Simulation summary

| Crystal | Symmetry | Case | Method | Remark | Result |
|---|---|---|---|---|---|
| NaLiZn$_2$H$_6$ | No. 15 | - | r2SCAN shifted to the HSE06 gap | - | photon energy hν at the 1 per micron onset of direct absorption 4.70 eV; calculated offset of the absorption onset above the band gap 0.50 eV; photon energy hν at the 10 per micron onset of direct absorption 5.31 eV; absorption coefficient at 589 nm from direct transitions 0.00 per μm; maximum theoretical PV efficiency for a 0.5-micrometer-thick absorber (direct absorption only) 0.0 % |
| ScTiSbO$_6$ | No. 163 | Ti antisite on the Sc site, defect formation energy minimized over growth conditions | r2SCAN with HSE06 band edges | - | defect formation energy E^f for a mid-gap Fermi level 0.17 eV |
| C$_{32}$H$_{26}$CrN$_6$S$_8$ | No. 2 | - | r2SCAN+rVV10 | - | valence band edge splitting ΔE$_v$ between spin channels 0.70 eV; energy separation between the spin-up and spin-down conduction band minima 0.97 eV |
| Cd3Sb2 | P-3m1 | - | GGA-PBEsol | - | DOS within ~0.2 eV of E$_F$ 0.336 states/eV per atom; shear modulus (VRH average) 10.99 GPa; Hill Young's modulus E$_H$ 30.73 GPa; C$_{11}$ 63.99 GPa; C$_{12}$ 52.82 GPa; C$_{13}$ 34.80 GPa |
| Mn$_2$TaSe$_6$ | No. 12 | - | r2SCAN+rVV10 | - | plasma energy ħω_p 2.33 eV; root mean square (RMS) electron velocity on the Fermi surface 3.56 ×10⁵ m/s; ρ$_{0λ}$ product 35.8 ×10⁻¹⁶ Ω m²; smallest intraband plasma frequency 1.54 eV; max. plasma freq. 3.27 eV; product of bulk resistivity and mean free path (ρ$_{0λ}$) along the optimal axis 21.5 ×10⁻¹⁶ Ω m² |
| Rb2SrCaF6 | P21/c | - | r2SCAN+SOC | - | r²SCAN bandgap including SOC 7.28 eV |
| ZnSnSbAs | No. 9 | - | GW (G0W0 from HSE06) | - | calculated VBM–CBM gap 0.59 eV |
| Ca$_3$Pd$_8$Au | No. 160 | - | r²SCAN | - | bulk modulus B 109 GPa |
| monoclinic As$_2$Te$_3$(001) with a tetragonal SnO(001) overlayer | - | - | r2SCAN+rVV10 with HSE06 band edges | - | valence band discontinuity ΔE$_v$ (positive if higher in SnO) 0.30 eV; conduction band discontinuity ΔE$_c$ (positive if higher in SnO) -0.12 eV |
| MgSbO$_2$Br | No. 11 | - | r2SCAN+rVV10 | - | convex hull distance ΔE$_{hull}$ 34 meV atom⁻¹; cohesive energy per atom 4.23 eV/atom; density 4.92 g/cm3; SOC-corrected formation energy -1.861 eV/atom |
| Sr$_2$CuPdO$_4$ | No. 123 | - | r2SCAN+U | - | main component V$_{zz}$ of the EFG tensor at Sr -4.26 ×10²¹ V/m²; asymmetry parameter η of the Sr EFG tensor 0.15; Sr quadrupolar coupling magnitude 31.4 MHz; highest pure quadrupole resonance frequency of strontium 5.23 MHz; main component V$_{zz}$ of the EFG tensor at Cu -6.47 ×10²¹ V/m²; asymmetry parameter η of the Cu EFG tensor 0.01 |
| RbCuMnTe$_2$ | No. 119 | - | HSE | - | calculated VBM–CBM gap 2.45 eV |
| HgIn$_8$ | No. 139 | - | r²SCAN | - | real part of the dielectric function at 633 nm -38; imaginary part of the dielectric function at 633 nm 17 |
| Cr$_2$RuRh | No. 59 | 99Ru Mössbauer effect | r²SCAN | - | chemical isomer shift of Ru relative to ruthenium metal 0.02 mm/s; ruthenium nuclear quadrupole coupling e²Qq -0.17 mm/s; main component V$_{zz}$ of the EFG tensor at Ru -2.20 ×10²¹ V/m²; asymmetry parameter η of the Ru EFG tensor 0.76 |
| Co$_4$Ni$_3$ | No. 71 | (001) facet, terminated by a half-occupied layer of Co over Ni, Co, Ni, Co and Co | r²SCAN | - | workfunction 4.60 eV |
| WPt8Zn2 | C2/m | - | r²SCAN | - | main component V$_{zz}$ of the EFG tensor at W -4.19 ×10²¹ V/m²; main component V$_{zz}$ of the EFG tensor at Zn -1.91 ×10²¹ V/m²; asymmetry parameter η of the Zn EFG tensor 0.28; Zn quadrupolar coupling magnitude 5.64 MHz; highest pure quadrupole resonance frequency of zinc 1.67 MHz |
| rubidium lanthanum tungstate | No. 12 | Nb incorporated on the W sublattice | r2SCAN, against HSE06's band edges | - | trap depth of the deepest defect level, relative to the nearest band edge 1.23 eV; acceptor ionisation energy (E$_A$ − E$_V$) 1.23 eV; classical energy barrier to non-radiative capture at the defect 1.64 eV; acceptor PL peak energy 2.78 eV |
| Mg$_3$B$_2$N$_4$ | No. 68 | - | HSE | - | calculated lowest direct bandgap 4.28 eV |
| Hf$_2$PtGe$_2$ | No. 12 | - | r²SCAN | - | bare intraband plasma frequency ħω_p 2.66 eV; lowest principal unscreened plasma frequency 2.39 eV; ħω of the lowest plasmon 18.76 eV; α$_s$ (opaque sample) 47 %; visible transmittance T$_{vis}$ at a film thickness of 10 nm 21 %; bandwidth of hyperbolic dispersion 0.00 eV |
| Bi$_2$MgTe$_4$ | No. 166 | - | r2SCAN+rVV10 | - | main component V$_{zz}$ of the EFG tensor at Bi 1.81 ×10²¹ V/m²; asymmetry parameter η of the Bi EFG tensor 0.00; Bi quadrupolar coupling magnitude 18.5 MHz; highest pure quadrupole resonance frequency of bismuth 3.09 MHz; main component V$_{zz}$ of the EFG tensor at Mg 0.101 ×10²¹ V/m²; asymmetry parameter η of the Mg EFG tensor 0.00 |
| Cs2CdMnCl6 | Fm-3m | - | r2SCAN+U+rVV10 | - | ΔE$_f$ -1.89 eV/atom |
| TiCo$_3$Ir$_2$Al$_2$ | No. 115 | - | r²SCAN | - | Ti-projected spin moment magnitude from a calculation with spin-orbit coupling 0.19 μB; Ir-projected spin moment magnitude from a calculation with spin-orbit coupling 0.19 μB; total spin moment (SOC included) 4.74 μB per formula unit |
| La$_2$Cr$_2$O$_3$Te$_2$ | No. 139 | - | LAK | not the ground state | DOS within ~0.2 eV of E$_F$ 0.262 states/eV per atom; spin polarization near the Fermi level 100 %; largest local magnetic moment (spin contribution) 3.696 μB |
| Sr$_8$As$_3$PBr$_4$ | No. 166 | - | r2SCAN+rVV10 | - | conduction-band density-of-states effective mass 1.0 m_e; effective density of states at the conduction band edge at 300 K 2.6e+19 cm^-3; energy difference between the first and second conduction bands 0.00 eV; effective mass of holes 2.8 m_e; hole DOS effective mass 4.2 m_e; N$_V$ (300 K) 2.2e+20 cm^-3 |